Formula	Symmetry	Case	Functional	Remark	Result
ZrAsP	P4/nmm	-	HSE03	-	mean density of states in a window of roughly ±0.2 eV centred on EF 0.319 states/eV per atom
HgP2	Pna21	600 K	r²SCAN	-	upper cut-off frequency enclosing 50% of the integrated spectral thermal conductivity κ(ω) for 100 nm grains 32 cm⁻¹; upper cut-off frequency enclosing 90% of the integrated spectral thermal conductivity κ(ω) for 100 nm grains 163 cm⁻¹
TaNbAsN	Pmm2	-	vdW-DF3-opt1	-	theoretical Eg 0.0 eV
Ba2Cu2Te4O11Br2	P-1	-	r²SCAN	-	average electron effective mass 5.90 m₀
RaNiIO6	P312	-	r²SCAN	-	electron density-of-states effective mass 2.4 m₀; conduction band effective density of states Nc at 300 K 9.3e+19 per cm³; splitting between the lowest CB and the next like-spin CB 2.26 eV; energy distance to the bottom of the conduction band of opposite spin 1.01 eV; effective hole mass 5.6 m₀; hole DOS effective mass 3.7 m₀
SrGe2Br6	C2/m	-	DD-RSH-CAM	-	theoretical Eg 4.0 eV
Cu2BCl6	Ibam	-	r²SCAN+U+rVV10	-	heat of formation -0.8 eV atom⁻¹
Ti8Ga4CN3	P-3m1	-	r²SCAN	-	unscreened plasma frequency 3.00 eV; root-mean-square Fermi velocity 3.26 ×10⁵ m/s; ρ0λ product 20.6 ×10⁻¹⁶ Ω m²; minimum plasma energy ħω_p 2.46 eV; largest principal value of ωp 3.24 eV; resistivity scaling figure of merit ρλ for the best axis 17.6 ×10⁻¹⁶ Ω m²
VGe	Cmcm	-	r²SCAN	-	heat of formation -0.2 eV atom⁻¹
C24H16Cu2FeI4N8	P-1	-	r²SCAN+rVV10	-	elastic stiffness constant C45 -0.3 GPa; elastic stiffness constant C46 -3.1 GPa; elastic stiffness constant C56 0.0 GPa
BaRh2Ga2	Fddd	-	r²SCAN	-	heat of formation -0.7 eV atom⁻¹
LiRuCl6	R-3	-	HSE	not the ground state	lowest zone-center optical phonon frequency (negative if imaginary) -50.61 cm⁻¹